silver gold sulfide (AgAuS) (space group #141) was studied in DFT-r2SCAN, where its volume of the conventional unit cell (24 atoms) equals 607.7 Å³.
vanadium sulfide (V5S6) (space group #163) was studied in DFT-r2SCAN, where its volume of the conventional unit cell (Z = 2) equals 359.5 Å³.
RbTbP4O12 (space group P21/c) was studied in DFT-r2SCAN, where its volume of the conventional unit cell equals 967.0 Å³, its number of formula units Z equals 4 and its volume per atom equals 13.43 Å³.
Ru4NiAu intermetallic (space group #123) was studied in MACE-MPA-0 (machine-learned potential), where its volume of the conventional unit cell (6 atoms) equals 85.17 Å³.
Within DFT (LDA), MnGeSSe (space group #31) is found to have a volume of the conventional unit cell (Z = 2) of 148.0 Å³.
Within r2SCAN+rVV10, hafnium platinum tin antimonide (Hf7Pt8Sn4Sb4) (space group #119) is found to have a volume of the conventional unit cell of 1005 Å³ and a number of formula units Z of 2.
InGaPAs (space group #160) was studied in GFN1-xTB (tight binding), where its volume of the conventional unit cell (hexagonal axes) equals 293.1 Å³ and its number of formula units Z equals 3.
Within DFT-PBEsol, potassium thallium oxide (KTlO2) (space group #166) is found to have a volume of the conventional unit cell (hexagonal axes, Z = 3) of 186.9 Å³ and a volume per atom of 15.58 Å³.
Within HISS, Pb4ZnSSe4 (space group #44) is found to have a volume of the conventional unit cell of 546.3 Å³ and a number of atoms in the cell of 20.
Within PET-OMat-S (machine-learned potential), beryllium lead sulfide (Be2PbS3) (space group #164) is found to have a volume of the conventional unit cell of 98.25 Å³ and a number of atoms in the cell of 6.
Within r2SCAN+rVV10, nickel manganese selenide (NiMn2Se4) (space group #12) is found to have a volume of the conventional unit cell of 261.7 Å³, a number of atoms in the cell of 14 and a volume per atom of 18.69 Å³.
Within DFT-r2SCAN, Fe2Pd9Te (space group P4/mmm) is found to have a volume of the conventional unit cell of 182.4 Å³ and a number of atoms in the cell of 12.
Within SevenNet-l3i5 (machine-learned potential), NbLi2PO6 (space group #146) is found to have a volume of the conventional unit cell (hexagonal axes, Z = 3) of 299.9 Å³.
Within PET-OMat-S (machine-learned potential), strontium cobalt vanadium oxide (SrCo3V4O12) (space group #204) is found to have a volume of the conventional unit cell of 416.7 Å³ and a number of formula units Z of 2.
gold tin antimonide (Au5Sn2Sb2) (space group #12) was studied in r2SCAN+rVV10, where its volume of the conventional unit cell equals 424.6 Å³ and its number of formula units Z equals 2.
HfSi2C3 (space group #156) was studied in LAK, where its volume of the conventional unit cell equals 77.70 Å³ and its number of formula units Z equals 1.
Within r2SCANh, BaSI (space group #12) is found to have a volume of the conventional unit cell of 445.5 Å³ and a number of atoms in the cell of 12.
Within DFT-HSE06, lanthanum scandium rhodium telluride (LaSc2RhTe6) (space group #36) is found to have a volume of the conventional unit cell of 1310 Å³ and a number of atoms in the cell of 40.
Within DFT-PBEsol, BePbN2 (space group I-42d) is found to have a volume of the conventional unit cell (16 atoms) of 188.3 Å³.
hafnium antimonide (Hf3Sb) (space group #223) was studied in DFT-HSE06, where its volume of the conventional unit cell equals 172.5 Å³ and its number of formula units Z equals 2.
Within DFT-HSE06, yttrium zirconium oxide (Y4Zr3O12) (space group #2) is found to have a volume of the conventional unit cell of 250.0 Å³ and a number of atoms in the cell of 19.
indium tin sulfide (In2SnS) (space group #122) was studied in DFT-PBEsol, where its volume of the conventional unit cell (Z = 4) equals 488.3 Å³.
Within DFT-r2SCAN, Ti5Si4 (space group Pnma) is found to have a volume of the conventional unit cell (36 atoms) of 542.9 Å³ and a volume per atom of 15.08 Å³.
Ta2SiAs3 (space group #115) was studied in DFT-r2SCAN, where its volume of the conventional unit cell equals 100.5 Å³ and its number of formula units Z equals 1.